First-principles data

formula  space group  functional  result
ScSbS2  C2/c  DFT (PBEsol)  unit cell volume 367.4 Å³; number of formula units Z 4
F2 Mo1 O7 W2  C2/m, monoclinic  DFT (PBEsol)  unit cell volume 339.1 Å³; number of atoms in the cell 24; volume per atom 14.13 Å³
As2 Ba3 Bi1 Na3  P-62m, hexagonal  BEEF-vdW  unit cell volume (9 atoms) 299.0 Å³; volume per atom 33.22 Å³
Co1 Fe2 Ni1  Pmmm, orthorhombic  DFT (PBEsol)  unit cell volume 43.05 Å³; number of formula units Z 1